| compound | space group | theory | result |
|---|---|---|---|
| MoRu2RhAl2 | P4mm, tetragonal | WC | cell volume V (Z = 1) 82.38 Å³ |
| Cu5Ge | C2/m, monoclinic | DFT (r2SCAN) | cell volume V 289.9 Å³; number of formula units Z 4; volume per atom 12.08 Å³ |
| Cu2ZnTiS4 | I-4 | DFT (PBEsol) | cell volume V (Z = 2) 293.6 Å³ |
| Ca7ZnTi8O24 | R3 | DFT (r2SCAN) | cell volume V (hexagonal axes) 1346 Å³; number of formula units Z 3 |
| Pd2Si3 | P63/mmc, hexagonal | DFT (PBEsol) | cell volume V 155.6 Å³; number of formula units Z 2 |
| LiAgC2 | P-6m2, hexagonal | optPBE-vdW | cell volume V 67.11 Å³; number of formula units Z 1; volume per atom 16.78 Å³ |
| LiFeSi | P21/m, monoclinic | DFT (r2SCAN) | cell volume V (Z = 2) 81.42 Å³ |
| melilite-type Na2ZnV2O7 | - | DFT (r2SCAN) | cell volume V (Z = 2) 344.4 Å³ |